At the r2SCAN meta-GGA level, beta-BiTaO4 shows a rms displacement along one axis at 0 K (Bi) of 0.033 Å, a rms displacement along one axis at 0 K (Ta) of 0.027 Å and a rms displacement along one axis at 0 K (O) of 0.059 Å.

At the r2SCAN+rVV10 level, amorphous boron silicon germanium oxide (Si/(B+Si+Ge) = 0.31, Ge/(B+Si+Ge) = 0.22) (remark: a learned potential made the glass) shows a density of 2.389 g/cm³, a Young's modulus of 36.740 GPa, a mean coordination of the cations of 3.523, a mean bond length of 1.550 Å and a formation energy of -2.468 eV/atom.